When CdHgMg$_5$S$_7$ (R3m, #160) is calculated with r²SCAN+D3(BJ)+SOC (remark: doubtful: it includes the strain energy of another functional's geometry), the heat of formation is -1.38 eV/atom. When MgCd$_2$Sc$_6$In$_3$ (C2/m, #12) is calculated with DFT (PBEsol), the heat of formation is -0.39 eV/atom. We ran r²SCAN+rVV10 on BiNi$_8$CuSn$_2$ (P3m1, #156) and found that its heat of formation is 0.03 eV/atom. We ran TPSS on CdHgZn$_4$Te$_6$ (P3m1, #156) (remark: doubtful: it includes the strain energy of another functional's geometry) and found that its heat of formation is -0.33 eV/atom. We ran r2SCAN meta-GGA on Ti$_7$Mn$_2$ (C2/m, #12) and found that its heat of formation is -0.06 eV/atom. When Li$_2$Be$_2$PSb (P4mm, #99) is calculated with WC, the heat of formation is -0.38 eV/atom. We ran r2SCAN meta-GGA on Ba$_3$ScPtBi$_4$ (Cm, #8) (no spin) and found that its heat of formation is -1.00 eV/atom. We ran r2SCAN meta-GGA on Zn3(PO4)2 (P-1) and found that its heat of formation is -2.12 eV/atom. As measured, Zn3(PO4)2 (phase not stated) has a formation enthalpy of -2899.5 kJ/mol (298 K). We ran r²SCAN+rVV10 on K3LaEr2Se6 (C2/m) and found that its heat of formation is -2.06 eV/atom. We ran r2SCAN meta-GGA on Sc$_3$Pt$_3$Al$_8$ (C2/m, #12) and found that its heat of formation is -0.88 eV/atom. When Sc$_3$Hf$_2$ZrIr$_6$ (C2/m, #12) is calculated with r2SCAN meta-GGA, the heat of formation is -1.05 eV/atom. When Ca$_3$P$_{14}$ (P2$_1$/c, #14) is calculated with r2SCAN meta-GGA, the heat of formation is -0.50 eV/atom. We ran r²SCAN+rVV10 on Na$_3$LuAt$_6$ (C2, #5) and found that its heat of formation is -1.24 eV/atom. We ran r2SCAN meta-GGA on LaCuGa3 (I-4m2) and found that its heat of formation is -0.59 eV/atom. We ran r2SCAN meta-GGA on TaVMo3 (Cmcm) and found that its heat of formation is -0.12 eV/atom. We ran r²SCAN+rVV10 on ordered InI$_{0.75}$Cl$_{0.25}$ (Cmmm, #65) and found that its heat of formation is -0.56 eV/atom. When AgPd$_4$Sn (R3, #146) is calculated with r2SCAN meta-GGA, the heat of formation is -0.28 eV/atom. We ran r²SCAN+rVV10 on Ra6BiBr8 (R-3) and found that its heat of formation is -2.10 eV/atom. We ran RPA@r²SCAN on ScIn$_2$Ga$_2$N$_5$ (Cm, #8) and found that its heat of formation is -0.55 eV/atom. We ran HSE06 hybrid DFT on Pd$_2$Ni (C2/m, #12) (remark: doubtful: it includes the strain energy of another functional's geometry) and found that its heat of formation is -0.20 eV/atom. When RbCdYBr$_6$ (P312, #149) is calculated with HSE06 hybrid DFT, the heat of formation is -1.78 eV/atom. When BaSr$_2$F$_8$ (Cm, #8) is calculated with r2SCAN meta-GGA, the heat of formation is -3.39 eV/atom. We ran r2SCAN meta-GGA on Sr$_2$PdCuGa$_4$ (Amm2, #38) and found that its heat of formation is -0.54 eV/atom. We ran r²SCAN+rVV10 on ordered Ba$_{0.8}$Ca$_{0.2}$O (R$\bar{3}$m, #166) and found that its heat of formation is -2.87 eV/atom. When NbFeIr (Imma) is calculated with r2SCAN meta-GGA, the heat of formation is -0.33 eV/atom. We ran r2SCAN meta-GGA on FrSr2Ta3O10 (P4/mmm) and found that its heat of formation is -3.18 eV/atom. When Fe$_7$Ni$_2$ (P$\bar{3}$1m, #162) is calculated with HSE06 hybrid DFT, the heat of formation is -0.05 eV/atom. We ran r2SCAN meta-GGA on Au$_2$GaGe$_3$As (Pmma, #51) and found that its heat of formation is -0.04 eV/atom. When KGaSnSe$_4$ (I222, #23) is calculated with r²SCANh, the heat of formation is -0.87 eV/atom. We ran r²SCAN+D4 on Ta2Nb2C3S2 (R3m) and found that its heat of formation is -0.87 eV/atom. When an ultrathin sheet of Ni$_3$GeTe$_2$ is calculated with rVV10, the heat of formation is -0.11 eV/atom. We ran r²SCAN+rVV10 on Y$_8$CuAs$_3$Te$_4$ (R$\bar{3}$m, #166) and found that its heat of formation is -1.53 eV/atom.